Zr₄ZnC₂Bi in #187 by PBEsol => ΔEf -0.67 eV atom⁻¹
K₂Mg(CO₃)₂ in #166, free carriers (electrons) by r2SCAN + spin-orbit coupling => thermoelectric power (TEP) at 600 K with doping of 1e+18 per cubic centimetre -601 μV K⁻¹, thermoelectric power (TEP) at 600 K with doping of 1e+19 per cubic centimetre -404 μV K⁻¹, thermoelectric power (TEP) at 600 K with doping of 1e+20 per cubic centimetre -213 μV K⁻¹, thermoelectric power (TEP) at 600 K with doping of 1e+21 per cubic centimetre -69 μV K⁻¹
Li₂GeO₃ in #36, at a temperature of 300 K by r2SCAN => phonon thermal conductivity (κph) 13 W/(m K), κL (isotopically pure) 13 W/(m K), κL at 100 nm grain size 7.9 W/(m K), lattice thermal diffusivity αL 4.7 mm²/s, volumetric heat capacity at constant volume 2.78 MJ/(m³ K), heat-capacity-weighted mean anharmonic linewidth relative to frequency (%) 1.4
FeCo₂Pt₆ intermetallic in #69 by r2SCAN => EFG asymmetry (Fe) 0.05, electric field gradient Vzz at Co -3.89 ×10²¹ V/m², EFG asymmetry (Co) 0.06, absolute value of eQV_zz/h at the cobalt nucleus 39.5 MHz, highest nuclear quadrupole resonance frequency of cobalt 8.46 MHz
InAl3N2As2 in P3m1, at 5 GPa by HSE06 => softest optical mode frequency at q = 0 (negative if unstable) 50.96 cm-1
gallium aluminum arsenide GaAl₂As₃ in #9, at a temperature of 300 K by r2SCAN => ω at 50% κph accumulation (100 nm grains) 83 cm-1, ω at 90% κph accumulation (100 nm grains) 168 cm-1
CaHfP in P4/nmm by PBEsol => softest optical mode frequency at q = 0 (negative if unstable) 134.6 cm-1, phonon contribution to the basal-plane electrical resistivity at 300 K 15.16 μΩ-cm, phonon-induced electrical resistivity in the c direction at 300 K 138.1 μΩ-cm, λ 0.200, electronic mean free path at T = 300 K 14.04 nm
NiCuAl₂ intermetallic in #225, (110) slab by RPBE => RPBE ΔE_ads(*H) 0.05 eV, ΔE_ads(CO) at the RPBE level -0.86 eV, relative adsorption energy Ead(H) − Ead(CO) at the RPBE level 0.91 eV